Simulation summary

Formula; Symmetry; Theory; Remark; Ratio of bulk modulus to shear modulus; Longitudinal speed of sound [km/s]; Transverse speed of sound [km/s]; Average sound velocity [km/s]; θ_Debye [K]; Minimum lattice thermal conductivity [W m⁻¹ K⁻¹]
triclinic C12H12CdI2N6; P-1; r2SCAN+rVV10; -; 2.57; 3.06; 1.55; 1.74; 227; 0.66
Cr3Ge; Pm-3n; r²SCAN; metallic, and in good metals electrons carry most of the heat; 0.70; 5.37; 3.76; 4.08; 520; 1.3
monoclinic C10H12BrNO3S; P21; r2SCAN+rVV10; -; 2.96; 3.07; 1.48; 1.67; 230; 0.72
monoclinic Y6C2N; C2/m; r2SCAN+rVV10; metallic, and in good metals electrons carry most of the heat; 2.01; 5.00; 2.74; 3.05; 323; 0.74